DFT results

intermetallic Pd7Al (space group I4/mmm) / PBEsol (remark: without LO-TO splitting) / highest zone-center phonon frequency 253 cm-1